Calculated properties

| Compound | Space group | Theory | Average electron effective mass [m0] |
|---|---|---|---|
| rhombohedral BaCaPBr | R3m, no. 160 | r2SCAN+rVV10 | 0.50 |